DFT results

NSc (#136), with the lattice vectors of GaN / r2SCAN / calculated band gap 1.97 eV; vs experiment: unstrained NSc (Fm-3m): band gap 0.9 eV
CaF6MgZn (#163) / r2SCAN / strongest infrared line 384 cm-1 / strongest infrared line's intensity 719 km/mol / total infrared intensity 2262 km/mol / highest polar longitudinal frequency 550 cm-1
Nb2O8Sr3 (#166) / r2SCAN / hole mass (in the ab plane) 2.5 m_e / hole mass (along c) 4.8 m_e
Hf3InN (Pm-3m), on the lattice of Ti3InN / HISS / lowest optical phonon at the zone centre (negative if imaginary) -83.00 cm⁻¹
GeNbNi (#216), with the lattice vectors of NbNiSn / r2SCAN / density of states within about 0.2 eV of the Fermi level 1.092 states/eV per atom / mean Fermi velocity 2.611 10⁵ m/s / largest spin moment on one atom 0.000 μB / Drude plasma energy (mean over directions) 3.648 eV / resistivity times mean free path, ρλ (mean over directions) 10.80 10⁻¹⁶ Ω m²
FrGeH3 (#31) / HSE06 / calculated least direct gap 2.64 eV / calculated band gap with spin-orbit coupling 2.61 eV / calculated least direct gap with spin-orbit coupling 2.62 eV
Bi2GeSe4, 2D form / LDA (remark: doubtful) / work function 5.02 eV
UFe8Al4 (I4/mmm) / r2SCAN / bulk modulus 124 GPa